## KAg2FeV2O8 (P-3)
r²SCAN+U results
CV,m at 50 K: 77 J/(mol K)
CV,m at 100 K: 151 J/(mol K)
CV,m at 200 K: 234 J/(mol K)
CV,m at 298 K: 276 J/(mol K)
CV,m at 600 K: 323 J/(mol K)
CV,m at 1000 K: 339 J/(mol K)

## CaGaAlSe4 (P4/nbm)
r²SCAN+rVV10 results
CV,m at 50 K: 58.1 J/(mol K)
CV,m at 100 K: 110.6 J/(mol K)
CV,m at 200 K: 150.5 J/(mol K)
CV,m at 298 K: 162.4 J/(mol K)
CV,m at 600 K: 171.5 J/(mol K)
CV,m at 1000 K: 173.6 J/(mol K)

## CoSb2O4 (P42/m)
r²SCAN+U results
CV,m at 50 K: 32.9 J/(mol K)
CV,m at 100 K: 70.0 J/(mol K)
CV,m at 200 K: 116.2 J/(mol K)
CV,m at 298 K: 140.0 J/(mol K)
CV,m at 600 K: 163.8 J/(mol K)
CV,m at 1000 K: 170.8 J/(mol K)

## hexagonal perovskite RbMgH3 (P63/mmc)
DFT-r2SCAN results
CV,m at 50 K: 18.0 J/(mol K)
CV,m at 100 K: 34.0 J/(mol K)
CV,m at 200 K: 53.0 J/(mol K)
CV,m at 298 K: 70.5 J/(mol K)
CV,m at 600 K: 102.0 J/(mol K)
CV,m at 1000 K: 115.0 J/(mol K)

## BaTm2Se4 (Pnma)
r²SCAN+rVV10 results
CV,m at 50 K: 74.9 J/(mol K)
CV,m at 100 K: 134.4 J/(mol K)
CV,m at 200 K: 162.4 J/(mol K)
CV,m at 298 K: 169.4 J/(mol K)
CV,m at 600 K: 172.9 J/(mol K)
CV,m at 1000 K: 174.3 J/(mol K)

## CsIn5S8 (C2/m)
DFT-r2SCAN results
CV,m at 50 K: 113 J/(mol K)
CV,m at 100 K: 211 J/(mol K)
CV,m at 200 K: 298 J/(mol K)
CV,m at 298 K: 325 J/(mol K)
CV,m at 600 K: 343 J/(mol K)
CV,m at 1000 K: 347 J/(mol K)

## CaTi3O7 (Pnma)
DFT-r2SCAN results
CV,m at 50 K: 25 J/(mol K)
CV,m at 100 K: 78 J/(mol K)
CV,m at 200 K: 158 J/(mol K)
CV,m at 298 K: 201 J/(mol K)
CV,m at 600 K: 250 J/(mol K)
CV,m at 1000 K: 265 J/(mol K)

## Sr3Al2TiO9 (P-3m1)
DFT-r2SCAN results
CV,m at 50 K: 38 J/(mol K)
CV,m at 100 K: 122 J/(mol K)
CV,m at 200 K: 242 J/(mol K)
CV,m at 298 K: 298 J/(mol K)
CV,m at 600 K: 352 J/(mol K)
CV,m at 1000 K: 366 J/(mol K)

## La2ScRhO6 (P21/c)
DFT-r2SCAN results
CV,m at 50 K: 33 J/(mol K)
CV,m at 100 K: 87 J/(mol K)
CV,m at 200 K: 163 J/(mol K)
CV,m at 298 K: 200 J/(mol K)
CV,m at 600 K: 235 J/(mol K)
CV,m at 1000 K: 244 J/(mol K)

## Ba2GeO4 (P21/m)
DFT-r2SCAN results
CV,m at 50 K: 44.8 J/(mol K)
CV,m at 100 K: 83.3 J/(mol K)
CV,m at 200 K: 123.2 J/(mol K)
CV,m at 298 K: 142.8 J/(mol K)
CV,m at 600 K: 164.5 J/(mol K)
CV,m at 1000 K: 170.8 J/(mol K)

## PdO2 (R-3m)
r²SCAN+rVV10 results
CV,m at 50 K: 5.4 J/(mol K)
CV,m at 100 K: 15.0 J/(mol K)
CV,m at 200 K: 37.2 J/(mol K)
CV,m at 298 K: 52.2 J/(mol K)
CV,m at 600 K: 67.8 J/(mol K)
CV,m at 1000 K: 72.3 J/(mol K)

## C4H4Li2O6 (Cc)
r²SCAN+rVV10 results
CV,m at 50 K: 29 J/(mol K)
CV,m at 100 K: 69 J/(mol K)
CV,m at 200 K: 134 J/(mol K)
CV,m at 298 K: 184 J/(mol K)
CV,m at 600 K: 278 J/(mol K)
CV,m at 1000 K: 334 J/(mol K)

## AgInTeSe (R3m)
r²SCAN+rVV10 results
CV,m at 50 K: 50.8 J/(mol K)
CV,m at 100 K: 79.6 J/(mol K)
CV,m at 200 K: 94.0 J/(mol K)
CV,m at 298 K: 97.2 J/(mol K)
CV,m at 600 K: 99.2 J/(mol K)
CV,m at 1000 K: 99.6 J/(mol K)

## CaCrF4 (I4/mcm)
r²SCAN+U results
CV,m at 50 K: 20.4 J/(mol K)
CV,m at 100 K: 61.8 J/(mol K)
CV,m at 200 K: 109.8 J/(mol K)
CV,m at 298 K: 128.4 J/(mol K)
CV,m at 600 K: 143.4 J/(mol K)
CV,m at 1000 K: 147.6 J/(mol K)

## MnTiF6·6H2O (R-3)
r²SCAN+U+rVV10 results
CV,m at 50 K: 88 J/(mol K)
CV,m at 100 K: 179 J/(mol K)
CV,m at 200 K: 309 J/(mol K)
CV,m at 298 K: 387 J/(mol K)
CV,m at 600 K: 481 J/(mol K)
CV,m at 1000 K: 533 J/(mol K)

## BaSr2CoO5 (I4/mcm)
r²SCAN+U results
CV,m at 50 K: 46.8 J/(mol K)
CV,m at 100 K: 108.9 J/(mol K)
CV,m at 200 K: 166.5 J/(mol K)
CV,m at 298 K: 189.9 J/(mol K)
CV,m at 600 K: 214.2 J/(mol K)
CV,m at 1000 K: 220.5 J/(mol K)

## AgIn3Sb2Te2 (P-4m2)
r²SCAN+rVV10 results
CV,m at 50 K: 99.2 J/(mol K)
CV,m at 100 K: 157.6 J/(mol K)
CV,m at 200 K: 187.2 J/(mol K)
CV,m at 298 K: 193.6 J/(mol K)
CV,m at 600 K: 198.4 J/(mol K)
CV,m at 1000 K: 199.2 J/(mol K)

## AgCd2AlS4 (I-42m)
DFT-r2SCAN results
CV,m at 50 K: 64.0 J/(mol K)
CV,m at 100 K: 111.2 J/(mol K)
CV,m at 200 K: 161.6 J/(mol K)
CV,m at 298 K: 180.0 J/(mol K)
CV,m at 600 K: 194.4 J/(mol K)
CV,m at 1000 K: 197.6 J/(mol K)

## CuAu2F8 (P21/c)
DFT-r2SCAN results
CV,m at 50 K: 62 J/(mol K)
CV,m at 100 K: 124 J/(mol K)
CV,m at 200 K: 196 J/(mol K)
CV,m at 298 K: 229 J/(mol K)
CV,m at 600 K: 261 J/(mol K)
CV,m at 1000 K: 270 J/(mol K)

## Ba3Ir(CN)3 (P63/m)
DFT-r2SCAN results
CV,m at 50 K: 73 J/(mol K)
CV,m at 100 K: 119 J/(mol K)
CV,m at 200 K: 165 J/(mol K)
CV,m at 298 K: 190 J/(mol K)
CV,m at 600 K: 221 J/(mol K)
CV,m at 1000 K: 236 J/(mol K)

## ZrSnO4 (I-4m2)
DFT-r2SCAN results
CV,m at 50 K: 14.4 J/(mol K)
CV,m at 100 K: 44.4 J/(mol K)
CV,m at 200 K: 88.8 J/(mol K)
CV,m at 298 K: 112.8 J/(mol K)
CV,m at 600 K: 138.0 J/(mol K)
CV,m at 1000 K: 145.2 J/(mol K)

## NH4Be2(BO3)F2 (R3)
r²SCAN+rVV10 results
CV,m at 50 K: 21 J/(mol K)
CV,m at 100 K: 60 J/(mol K)
CV,m at 200 K: 120 J/(mol K)
CV,m at 298 K: 160 J/(mol K)
CV,m at 600 K: 228 J/(mol K)
CV,m at 1000 K: 268 J/(mol K)

## kagome CoSn
DFT-r2SCAN results
CV,m at 50 K: 14.4 J/(mol K)
CV,m at 100 K: 32.6 J/(mol K)
CV,m at 200 K: 44.2 J/(mol K)
CV,m at 298 K: 47.2 J/(mol K)
CV,m at 600 K: 49.2 J/(mol K)
CV,m at 1000 K: 49.6 J/(mol K)

## MgRhF6 (P312)
DFT-r2SCAN results
CV,m at 50 K: 23.2 J/(mol K)
CV,m at 100 K: 70.4 J/(mol K)
CV,m at 200 K: 133.6 J/(mol K)
CV,m at 298 K: 162.4 J/(mol K)
CV,m at 600 K: 188.8 J/(mol K)
CV,m at 1000 K: 195.2 J/(mol K)

## EuCdB5O10 (P21/c)
DFT-r2SCAN results
CV,m at 50 K: 32 J/(mol K)
CV,m at 100 K: 83 J/(mol K)
CV,m at 200 K: 168 J/(mol K)
CV,m at 298 K: 236 J/(mol K)
CV,m at 600 K: 345 J/(mol K)
CV,m at 1000 K: 391 J/(mol K)

## LaAgOTe (P4/nmm)
DFT-r2SCAN results
CV,m at 50 K: 42.0 J/(mol K)
CV,m at 100 K: 67.6 J/(mol K)
CV,m at 200 K: 86.8 J/(mol K)
CV,m at 298 K: 93.2 J/(mol K)
CV,m at 600 K: 98.0 J/(mol K)
CV,m at 1000 K: 99.2 J/(mol K)

## Hf3NiPd3As4 (Pm)
DFT-r2SCAN results
CV,m at 50 K: 94 J/(mol K)
CV,m at 100 K: 189 J/(mol K)
CV,m at 200 K: 246 J/(mol K)
CV,m at 298 K: 262 J/(mol K)
CV,m at 600 K: 271 J/(mol K)
CV,m at 1000 K: 273 J/(mol K)

## SrGa3(BO3)4 (R32)
DFT-r2SCAN results
CV,m at 50 K: 38 J/(mol K)
CV,m at 100 K: 126 J/(mol K)
CV,m at 200 K: 250 J/(mol K)
CV,m at 298 K: 322 J/(mol K)
CV,m at 600 K: 426 J/(mol K)
CV,m at 1000 K: 468 J/(mol K)

## V2C (P-3m1)
DFT-r2SCAN results
CV,m at 50 K: 3.0 J/(mol K)
CV,m at 100 K: 17.4 J/(mol K)
CV,m at 200 K: 41.1 J/(mol K)
CV,m at 298 K: 54.0 J/(mol K)
CV,m at 600 K: 68.1 J/(mol K)
CV,m at 1000 K: 72.3 J/(mol K)
lab value: V2C (phase not stated): heat capacity = 55.9 J/(mol K) (298 K)

## Be4Si2O7(OH)2 (Cmc21)
DFT-r2SCAN results
CV,m at 50 K: 12 J/(mol K)
CV,m at 100 K: 54 J/(mol K)
CV,m at 200 K: 148 J/(mol K)
CV,m at 298 K: 223 J/(mol K)
CV,m at 600 K: 337 J/(mol K)
CV,m at 1000 K: 381 J/(mol K)

## Cd2Si2AsP3 (C2)
DFT-r2SCAN results
CV,m at 50 K: 47.2 J/(mol K)
CV,m at 100 K: 93.6 J/(mol K)
CV,m at 200 K: 149.6 J/(mol K)
CV,m at 298 K: 172.8 J/(mol K)
CV,m at 600 K: 192.0 J/(mol K)
CV,m at 1000 K: 196.8 J/(mol K)

## Ca4BiPO (I4mm)
DFT-r2SCAN results
CV,m at 50 K: 49.0 J/(mol K)
CV,m at 100 K: 102.2 J/(mol K)
CV,m at 200 K: 146.3 J/(mol K)
CV,m at 298 K: 160.3 J/(mol K)
CV,m at 600 K: 170.8 J/(mol K)
CV,m at 1000 K: 172.9 J/(mol K)